Computed values

- non-crystalline Sn<sub>0.71</sub>Ga<sub>0.29</sub>O<sub>x</sub>: r²SCAN+rVV10 (remark: a learned potential made the glass; this method failed its lab check; its conductivities tend to be low) Allen-Feldman thermal conductivity at room temperature 0.820 W/m-K, 300 K thermal diffusivity 0.331 mm²/s
- RbKGe2Br6 in C2/c: r²SCAN+rVV10 volume 37.8 Å3/atom
- Tl<sub>12</sub>K<sub>2</sub>O<sub>7</sub> in P-3, no. 147: r²SCAN+rVV10 formation enthalpy -0.81 eV/atom
- Al<sub>2</sub>Cu<sub>9</sub>Y<sub>3</sub> in Immm, no. 71: DFT-r2SCAN elastic stiffness constant C<sub>11</sub> 182 GPa, elastic stiffness constant C<sub>12</sub> 89.1 GPa, elastic stiffness constant C<sub>13</sub> 70.2 GPa, elastic stiffness constant C<sub>22</sub> 148 GPa, elastic stiffness constant C<sub>23</sub> 84.2 GPa, elastic stiffness constant C<sub>33</sub> 144 GPa
- beta-indium iodate: r²SCAN+rVV10 average vibrational frequency of the indium atoms 164 cm^-1, average vibrational frequency of the iodine atoms 195 cm^-1, average vibrational frequency of the oxygen atoms 421 cm^-1
- ScB<sub>4</sub> in P4/mbm, no. 127: DFT-r2SCAN color coordinate L* 70, CIELAB a* -5, CIELAB b* 6, chroma C* 8
- Sb<sub>2</sub>OSe<sub>2</sub> in C2/m, no. 12, calculated at 300 K: r²SCAN+rVV10 lattice component of thermal conductivity (κ<sub>l</sub>) 2.1 W/m-K, lattice contribution to thermal conductivity in the isotopically pure limit 2.2 W/m-K, phonon thermal conductivity for a grain size of 100 nm 1.7 W/m-K, lattice thermal diffusivity α<sub>L</sub> 1.3 mm²/s, volumetric heat capacity at constant volume 1.59 MJ/(m³ K), anharmonic phonon linewidth as a percentage of phonon frequency (weighted by heat capacity) 5.4
- ScSb<sub>3</sub>Te<sub>6</sub> in R-3m, no. 166, Mg<sub>Sc</sub> defect, growth conditions giving the lowest defect formation energy: r²SCAN+rVV10 with HSE06 band edges defect formation energy E^f for a mid-gap Fermi level -0.20 eV
- rock-salt LaSe in Fm-3m, (100) surface, ending in LaSe over LaSe: r²SCAN+rVV10 surface energy per unit area 0.70 J m-2
- Sn<sub>5</sub>S<sub>2</sub>Te<sub>3</sub> in Cm, no. 8: DFT (LDA) compression modulus 43 GPa
- Hg<sub>2</sub>Be<sub>2</sub>Se<sub>3</sub>S in Pm, no. 6: DFT-r2SCAN mean bond length at the S site for 2-fold coordination 2.107 Å, mean bond length at the Se site for 2-fold coordination 2.275 Å
- Ni6Ge5 in C2/m: DFT-r2SCAN number of 3d electrons per nickel atom in filled states 8.9, centre of gravity of the occupied Ni 3d states with respect to the Fermi energy -2.34 eV, number of 4s electrons per germanium atom in filled states 1.5, centre of gravity of the occupied Ge 4s states with respect to the Fermi energy -9.46 eV, number of 4p electrons per germanium atom in filled states 2.9, centre of gravity of the occupied Ge 4p states with respect to the Fermi energy -4.54 eV